Calculated properties

antiperovskite SrPt3P; PBEsol; smallest principal value of the phonon-limited resistivity tensor at 300 K 57.42 μΩ·cm; ratio of the largest to the smallest principal resistivity 1.53; ρph(77 K) from Ziman's resistivity formula 16.59 μΩ·cm; temperature coefficient of the phonon-limited resistivity at 300 K 0.344 % per K; electron momentum relaxation time at 300 K (Drude model) 4.9 fs; Drude plasma frequency ωp from PBEsol 3.66 eV
defect chalcopyrite HgAl2Te4; HSE06@PBE; theoretical Eg 1.86 eV
O4 Ti1 W1 (C2/m); PBEsol; average volume per atom 10.6 Å^3/atom
Al2 Ga1 In1 O6 (Cm), biaxially strained by +4.5% in the (100) plane, cell otherwise fixed; PBEsol (remark: doubtful); hole eff. mass (directional harmonic avg.) 3.284 m₀
tetragonal TlInSe2 (I4/mcm); HSE06; theoretical Eg 1.24 eV; vs experimental value: band gap 1.22 eV (single crystal, 300 K, indirect)
TiMoSi (P3m1); PBEsol; formation energy -0.10 eV per atom
Al1 N2 Y1 (P3m1), biaxially strained by +2% in the (0001) plane, cell otherwise fixed; GW (G0W0 from PBEsol); theoretical minimum direct energy gap 3.065 eV
Sn (P6_3/mmc); PBEsol; DOS within ~0.2 eV of EF 0.051 states/eV per atom; arithmetic mean of the Voigt and Reuss shear moduli 22.24 GPa; isotropic Young's modulus in the Voigt–Reuss–Hill (VRH) scheme 56.79 GPa; elastic constant C11 74.31 GPa; elastic constant C12 29.78 GPa; elastic constant C13 22.50 GPa; vs experimental value: Sn (tetragonal, I41/amd): Young's modulus 54.3 GPa (polycrystal); Sn (β (tetragonal), I41/amd): shear modulus 20.6 GPa
Al2 Hf1 O6 Sr1 (R32); PBE0; theoretical Eg 6.13 eV
C1 Mo1 Ti1 (I4_1md); PBEsol; frequency of the lowest Γ-point optical mode (negative values denote imaginary frequencies) 182.3 cm^-1; ab-plane electron-phonon resistivity at 300 K 65.27 μΩ·cm; phonon-limited electrical resistivity ρc at 300 K 100.9 μΩ·cm; electron-phonon coupling strength λ 0.548; electron mean free path at 300 K 2.162 nm
AlBNP (R3m), +1.5% shear strain between [1-100] and [0001]; PBEsol on HSE06 bands+SOC; direction-averaged μe at 300 K 558.7 cm²/(V s)
Ge3 Y1 (Cmcm); PET-OMAD, quasi-harmonic to first order (on a structure that the potential relaxed and DFT didn't); mean linear thermal expansivity at 300 K calculated with a machine-learned force field (MLFF) 17.6 ppm/°C; mean Grüneisen constant at 300 K using a machine-learned force field 2.07; a-axis CTE at 300 K (MLIP) 24.4 ppm/°C; αb (300 K, MLIP) 7.9 ppm/°C; thermal expansion coefficient along the c axis at 300 K from a machine-learned potential 20.5 ppm/°C